Simulation summary

Task: estimate the r2SCAN result for orthorhombic Nb3Ru4Sn (space group No. 51).
Answer: D(EF) 0.84 per eV per atom

Q: What does r2SCAN+rVV10 give for monoclinic La2ScSb3 (space group No. 12)?
A: The D(EF) is 0.12 per eV per atom.

Task: estimate the r2SCAN result for orthorhombic Ca3Pt5Zn6 (space group No. 59).
Answer: D(EF) 0.37 per eV per atom

Q: What does r2SCAN give for orthorhombic PtZn2 (space group No. 62)?
A: The D(EF) is 0.22 per eV per atom.

Task: estimate the r2SCAN result for Pt2AlSn (space group P21/m).
Answer: D(EF) 0.31 per eV per atom

Q: What does r2SCAN give for tetragonal NiPd4ZnGa2 (space group No. 123)?
A: The D(EF) is 0.42 per eV per atom.

Q: What does r2SCAN give for monoclinic NiPt (space group No. 6)?
A: The D(EF) is 0.77 per eV per atom.

Q: What does r2SCAN give for MgVRh (space group I4/mmm)?
A: The D(EF) is 0.41 per eV per atom.